First-principles data

According to r2SCAN+rVV10, Ba8As3PBr4 in R-3m has an electrons per atom (filled shells, Ba 5p) of 6.0, a band centre from the valence band top (filled shells, Ba 5p) of -12.87 eV, an electrons per atom (filled shells, As 4s) of 1.8, a band centre from the valence band top (filled shells, As 4s) of -8.27 eV, an electrons per atom (filled shells, As 4p) of 5.0 and a band centre from the valence band top (filled shells, As 4p) of -0.34 eV.
At the DFT-r2SCAN level, Rb2PaMoO6 in I4/mmm shows an electrons per atom (filled shells, Rb 4p) of 5.9, a band centre from the valence band top (filled shells, Rb 4p) of -10.54 eV, an electrons per atom (filled shells, Pa 6d) of 1.7, a band centre from the valence band top (filled shells, Pa 6d) of -4.71 eV, an electrons per atom (filled shells, Pa 5f) of 1.6 and a band centre from the valence band top (filled shells, Pa 5f) of -3.51 eV.
According to DFT-r2SCAN, CrMnIr6 in P4/mmm has an electrons per atom (filled shells, Cr 3d) of 5.0, a band centre from the Fermi level (filled shells, Cr 3d) of -2.55 eV, an electrons per atom (filled shells, Mn 3d) of 5.6, a band centre from the Fermi level (filled shells, Mn 3d) of -3.04 eV, an electrons per atom (filled shells, Ir 5d) of 7.9 and a band centre from the Fermi level (filled shells, Ir 5d) of -3.69 eV.
At the DFT-r2SCAN level, Ca2Pt4Ga3Sb in P-4m2 shows an electrons per atom (filled shells, Sb 5s) of 1.6, a band centre from the Fermi level (filled shells, Sb 5s) of -10.30 eV, an electrons per atom (filled shells, Sb 5p) of 3.5 and a band centre from the Fermi level (filled shells, Sb 5p) of -4.24 eV.
At the DFT-r2SCAN level, Mo2Fe3B2 in Cmmm shows an electrons per atom (filled shells, Mo 4d) of 5.3, a band centre from the Fermi level (filled shells, Mo 4d) of -3.48 eV, an electrons per atom (filled shells, Fe 3d) of 6.7, a band centre from the Fermi level (filled shells, Fe 3d) of -2.69 eV, an electrons per atom (filled shells, B 2p) of 2.5 and a band centre from the Fermi level (filled shells, B 2p) of -5.37 eV.
At the DFT-r2SCAN level, Zr10Ge6C in P-31m shows an electrons per atom (filled shells, C 2p) of 3.3 and a band centre from the Fermi level (filled shells, C 2p) of -2.95 eV.
At the r2SCAN+U level, Rb2VF5 in P4/mmm shows an electrons per atom (filled shells, Rb 4p) of 6.0, a band centre from the valence band top (filled shells, Rb 4p) of -10.09 eV, an electrons per atom (filled shells, V 3d) of 3.0, a band centre from the valence band top (filled shells, V 3d) of -2.30 eV, an electrons per atom (filled shells, F 2p) of 5.7 and a band centre from the valence band top (filled shells, F 2p) of -4.48 eV.
According to DFT-r2SCAN, Fr4Pb3F10 in I4/mmm has an electrons per atom (filled shells, Pb 6s) of 1.9, a band centre from the valence band top (filled shells, Pb 6s) of -5.69 eV, an electrons per atom (filled shells, Pb 6p) of 0.7, a band centre from the valence band top (filled shells, Pb 6p) of -4.69 eV, an electrons per atom (filled shells, F 2p) of 5.7 and a band centre from the valence band top (filled shells, F 2p) of -3.67 eV.
At the r2SCAN+rVV10 level, Tc3Te4Cl in P-1 shows an electrons per atom (filled shells, Cl 3p) of 5.5 and a band centre from the valence band top (filled shells, Cl 3p) of -3.20 eV.
At the DFT-r2SCAN level, Ba4Ir3Ag in Pm shows an electrons per atom (filled shells, Ba 5p) of 6.0, a band centre from the Fermi level (filled shells, Ba 5p) of -13.75 eV, an electrons per atom (filled shells, Ir 5d) of 8.4, a band centre from the Fermi level (filled shells, Ir 5d) of -2.05 eV, an electrons per atom (filled shells, Ag 4d) of 9.9 and a band centre from the Fermi level (filled shells, Ag 4d) of -4.98 eV.
At the DFT-r2SCAN level, Ca2PbOsO6 in R3 shows an electrons per atom (filled shells, O 2p) of 5.0 and a band centre from the Fermi level (filled shells, O 2p) of -3.66 eV.
At the DFT-r2SCAN level, tetragonal barium molybdate(VI) shows an electrons per atom (filled shells, Ba 5p) of 5.9, a band centre from the valence band top (filled shells, Ba 5p) of -9.64 eV, an electrons per atom (filled shells, Mo 4d) of 3.4, a band centre from the valence band top (filled shells, Mo 4d) of -3.28 eV, an electrons per atom (filled shells, O 2p) of 4.9 and a band centre from the valence band top (filled shells, O 2p) of -1.60 eV.
At the DFT-r2SCAN level, CaMgPb in Pnma shows an electrons per atom (filled shells, Pb 6s) of 1.8, a band centre from the Fermi level (filled shells, Pb 6s) of -9.12 eV, an electrons per atom (filled shells, Pb 6p) of 4.5 and a band centre from the Fermi level (filled shells, Pb 6p) of -2.20 eV.
According to DFT-r2SCAN, Ag3ZnCl6 in Cmc21 has an electrons per atom (filled shells, Ag 4d) of 9.8, a band centre from the valence band top (filled shells, Ag 4d) of -2.33 eV, an electrons per atom (filled shells, Zn 3d) of 10, a band centre from the valence band top (filled shells, Zn 3d) of -6.14 eV, an electrons per atom (filled shells, Cl 3p) of 5.6 and a band centre from the valence band top (filled shells, Cl 3p) of -2.72 eV.
According to r2SCAN+U+rVV10, CuAmBr6 in C2/m has an electrons per atom (filled shells, Cu 3d) of 9.5, a band centre from the Fermi level (filled shells, Cu 3d) of -3.71 eV, an electrons per atom (filled shells, Am 6d) of 2.1, an electrons per atom (filled shells, Am 5f) of 6.2, a band centre from the Fermi level (filled shells, Am 5f) of -1.45 eV and an electrons per atom (filled shells, Br 4p) of 5.2.
According to r2SCAN+rVV10, Y5InSe4 in I4/m has an electrons per atom (filled shells, Y 4d) of 2.1, an electrons per atom (filled shells, In 5s) of 1.2, a band centre from the Fermi level (filled shells, In 5s) of -5.84 eV, an electrons per atom (filled shells, In 5p) of 2.6, a band centre from the Fermi level (filled shells, In 5p) of -1.46 eV and an electrons per atom (filled shells, Se 4p) of 4.6.
At the DFT-r2SCAN level, ZrTaB2 in Amm2 shows an electrons per atom (filled shells, Zr 4d) of 3.0, a band centre from the Fermi level (filled shells, Zr 4d) of -2.35 eV, an electrons per atom (filled shells, Ta 5d) of 3.8, a band centre from the Fermi level (filled shells, Ta 5d) of -2.41 eV, an electrons per atom (filled shells, B 2p) of 2.5 and a band centre from the Fermi level (filled shells, B 2p) of -3.72 eV.
According to DFT-r2SCAN, RbNiVS3 in P21/m has an electrons per atom (filled shells, Rb 4p) of 6.0, a band centre from the Fermi level (filled shells, Rb 4p) of -11.33 eV, an electrons per atom (filled shells, Ni 3d) of 8.7, a band centre from the Fermi level (filled shells, Ni 3d) of -2.23 eV, an electrons per atom (filled shells, V 3d) of 3.7 and a band centre from the Fermi level (filled shells, V 3d) of -2.11 eV.
According to DFT-r2SCAN, V4Rh5As5 in I-4 has an electrons per atom (filled shells, V 3d) of 3.8, a band centre from the valence band top (filled shells, V 3d) of -1.78 eV, an electrons per atom (filled shells, Rh 4d) of 8.3, a band centre from the valence band top (filled shells, Rh 4d) of -3.22 eV, an electrons per atom (filled shells, As 4s) of 1.6 and a band centre from the valence band top (filled shells, As 4s) of -11.46 eV.
At the DFT-r2SCAN level, La2FeN3 in Immm shows an electrons per atom (filled shells, La 5d) of 1.5, a band centre from the valence band top (filled shells, La 5d) of -2.15 eV, an electrons per atom (filled shells, La 4f) of 0.2, a band centre from the valence band top (filled shells, La 4f) of -1.41 eV, an electrons per atom (filled shells, Fe 3d) of 6.2 and a band centre from the valence band top (filled shells, Fe 3d) of -2.99 eV.
At the r2SCAN+U level, InPuSnCl6 in P42nm shows an electrons per atom (filled shells, Sn 5s) of 1.9, a band centre from the valence band top (filled shells, Sn 5s) of -5.20 eV, an electrons per atom (filled shells, Sn 5p) of 1.2, an electrons per atom (filled shells, Cl 3p) of 5.4 and a band centre from the valence band top (filled shells, Cl 3p) of -3.09 eV.
According to r2SCAN+rVV10, C6H5O7PSSn2 in P-1 has an electrons per atom (filled shells, S 3p) of 1.5 and a band centre from the valence band top (filled shells, S 3p) of -7.04 eV.
According to DFT-r2SCAN, La8CoPdPt2 in P2/m has an electrons per atom (filled shells, La 5d) of 2.2, a band centre from the Fermi level (filled shells, La 5d) of -1.73 eV, an electrons per atom (filled shells, La 4f) of 0.2, a band centre from the Fermi level (filled shells, La 4f) of -2.01 eV, an electrons per atom (filled shells, Co 3d) of 7.9 and a band centre from the Fermi level (filled shells, Co 3d) of -1.86 eV.
According to r2SCAN+rVV10, Ir3AuBi8 in R-3 has an electrons per atom (filled shells, Ir 5d) of 8.2, a band centre from the Fermi level (filled shells, Ir 5d) of -2.40 eV, an electrons per atom (filled shells, Au 5d) of 9.6, a band centre from the Fermi level (filled shells, Au 5d) of -4.83 eV, an electrons per atom (filled shells, Bi 6s) of 1.8 and a band centre from the Fermi level (filled shells, Bi 6s) of -10.93 eV.